Computed values

Al$_3$N$_3$Sc$_2$Ti$_4$ (space group C2/c) by r2SCAN meta-GGA -> zz component of the Sc electric-field-gradient tensor in its principal axis system 2.47 ×10²¹ V/m², asymmetry parameter of the electric field gradient at Sc 0.13, Sc quadrupolar coupling constant C$_Q$ (absolute value) 13.2 MHz, highest-frequency Sc NQR line 2.82 MHz
La2Ni4SbP3 (space group P-4m2) by r2SCAN meta-GGA -> zz component of the La electric-field-gradient tensor in its principal axis system 4.28 ×10²¹ V/m², asymmetry parameter of the electric field gradient at La 0.47, La quadrupolar coupling constant C$_Q$ (absolute value) 21.3 MHz, highest-frequency La NQR line 4.46 MHz, zz component of the Sb electric-field-gradient tensor in its principal axis system -25.9 ×10²¹ V/m², asymmetry parameter of the electric field gradient at Sb 0.00
YScNi2Ga2 (space group P-3m1) by r2SCAN meta-GGA -> zz component of the Y electric-field-gradient tensor in its principal axis system -4.98 ×10²¹ V/m², asymmetry parameter of the electric field gradient at Y 0.00, zz component of the Sc electric-field-gradient tensor in its principal axis system 0.26 ×10²¹ V/m², asymmetry parameter of the electric field gradient at Sc 0.00, Sc quadrupolar coupling constant C$_Q$ (absolute value) 1.37 MHz, highest-frequency Sc NQR line 0.295 MHz
UVN2 (space group Pnma) by r2SCAN meta-GGA -> zz component of the V electric-field-gradient tensor in its principal axis system -1.85 ×10²¹ V/m², asymmetry parameter of the electric field gradient at V 0.59, V quadrupolar coupling constant C$_Q$ (absolute value) 2.33 MHz, highest-frequency V NQR line 0.481 MHz
RbPbNbSe4 (space group P21/m) by r2SCAN+rVV10 -> zz component of the Rb electric-field-gradient tensor in its principal axis system -1.18 ×10²¹ V/m², asymmetry parameter of the electric field gradient at Rb 0.76, Rb quadrupolar coupling constant C$_Q$ (absolute value) 3.81 MHz, highest-frequency Rb NQR line 2.08 MHz, zz component of the Pb electric-field-gradient tensor in its principal axis system 20.9 ×10²¹ V/m², asymmetry parameter of the electric field gradient at Pb 0.39
CaMg$_2$O$_6$Te (space group R3) by r2SCAN meta-GGA -> zz component of the Ca electric-field-gradient tensor in its principal axis system 2.14 ×10²¹ V/m², asymmetry parameter of the electric field gradient at Ca 0.00, Ca quadrupolar coupling constant C$_Q$ (absolute value) 2.11 MHz, highest-frequency Ca NQR line 0.452 MHz, zz component of the Te electric-field-gradient tensor in its principal axis system -0.30 ×10²¹ V/m², asymmetry parameter of the electric field gradient at Te 0.00
Ag$_2$Ca$_3$In$_4$ (space group C2/m) by r2SCAN meta-GGA -> zz component of the Ag electric-field-gradient tensor in its principal axis system 13.0 ×10²¹ V/m², asymmetry parameter of the electric field gradient at Ag 0.03
Ba$_3$F$_3$N (space group P2$_1$/m) by r2SCAN meta-GGA -> zz component of the N electric-field-gradient tensor in its principal axis system 1.60 ×10²¹ V/m², asymmetry parameter of the electric field gradient at N 0.22, N quadrupolar coupling constant C$_Q$ (absolute value) 0.789 MHz, highest-frequency N NQR line 0.635 MHz
Ag$_3$Mo$_2$O$_8$ (space group Cmce) by r2SCAN meta-GGA -> zz component of the Mo electric-field-gradient tensor in its principal axis system -2.60 ×10²¹ V/m², asymmetry parameter of the electric field gradient at Mo 0.03, Mo quadrupolar coupling constant C$_Q$ (absolute value) 1.39 MHz, highest-frequency Mo NQR line 0.416 MHz
As$_{12}$Ru$_4$Th (space group Im$\bar{3}$) by r2SCAN meta-GGA -> zz component of the Th electric-field-gradient tensor in its principal axis system 0.00 ×10²¹ V/m², zz component of the Ru electric-field-gradient tensor in its principal axis system 4.35 ×10²¹ V/m², asymmetry parameter of the electric field gradient at Ru 0.00, Ru quadrupolar coupling constant C$_Q$ (absolute value) 48.4 MHz, highest-frequency Ru NQR line 14.5 MHz, zz component of the As electric-field-gradient tensor in its principal axis system -15.6 ×10²¹ V/m²
LaRhSn (space group C2/m) by r2SCAN meta-GGA -> zz component of the La electric-field-gradient tensor in its principal axis system 4.59 ×10²¹ V/m², asymmetry parameter of the electric field gradient at La 1, La quadrupolar coupling constant C$_Q$ (absolute value) 22.9 MHz, highest-frequency La NQR line 4.37 MHz, zz component of the Rh electric-field-gradient tensor in its principal axis system 20.0 ×10²¹ V/m², asymmetry parameter of the electric field gradient at Rh 0.24
GePrSi (space group Imma) by r2SCAN meta-GGA -> zz component of the Ge electric-field-gradient tensor in its principal axis system -10.3 ×10²¹ V/m², asymmetry parameter of the electric field gradient at Ge 0.33, Ge quadrupolar coupling constant C$_Q$ (absolute value) 48.9 MHz, highest-frequency Ge NQR line 8.07 MHz, zz component of the Si electric-field-gradient tensor in its principal axis system -2.43 ×10²¹ V/m², asymmetry parameter of the electric field gradient at Si 0.07